| crystal | symmetry | case | theory | remark | result |
|---|---|---|---|---|---|
| Sr2Cu3Ga4Al | P-4m2 | - | r2SCAN | - | G 37.5 GPa; modulus of elasticity 95.5 GPa; Poisson ratio (ν) 0.27; density 5.82 g/cm3; hydrostatic bulk modulus 69.7 GPa; universal elastic anisotropy (AU) 0.54 |
| Zn3Mg | P63/mmc | - | r2SCAN | - | average volume per atom 15.6 A^3/atom |
| pabstite (BaSnSi3O9) | - | - | r2SCAN | signs depend on the cell's orientation | second-harmonic generation coefficient d22 0.60 pm/V |
| BeGeAs2 | I-42d | - | DD-r²SCANH with spin-orbit coupling | - | excess of the smallest direct bandgap over the fundamental bandgap at the DD-r2SCANH level 0.46 eV |
| InAl2Sb3 | Cc | interstitial Sb | r²SCAN+rVV10 with HSE06 band edges | further charges may be stable | ZPL energy for electron capture by the 0 charge state 0.94 eV; Franck–Condon shift for electron capture at charge 0 0.13 eV; mean energy of the phonons coupled to electron capture by a center of charge 0 23 meV; S (Huang–Rhys, lower bound) for e⁻ capture at q = 0 5.5; classical activation energy for non-radiative electron capture by a centre of charge 0 1.28 eV; PL band maximum ħω_max for radiative capture of a CBM electron in charge state 0 0.81 eV |
| wurtzite-stannite Cu2CdSiSe4 | - | - | r²SCAN + spin-orbit coupling | - | spin-splitting energy ΔE (VB) 0.00 meV; energy separation of the spin-split conduction bands 0.00 meV; CB spin-splitting coefficient α 0.08 eV Å |
| La4NiIr2 | C2/m | - | r2SCAN | - | G 14.6 GPa; modulus of elasticity 40.1 GPa; Poisson ratio (ν) 0.37; density 8.42 g/cm3; hydrostatic bulk modulus 51.3 GPa; universal elastic anisotropy (AU) 0.60 |
| MgGeF6 | Fm-3m | fixed MgTiF6 cell | r2SCAN | - | lowest ω_opt(Γ) (< 0 if imaginary) 50.47 1/cm; relative permittivity εr (electronic contribution, averaged over directions) 1.863; polarization-averaged long-wavelength refractive index 1.365; birefringence (ne − no) 0.000 |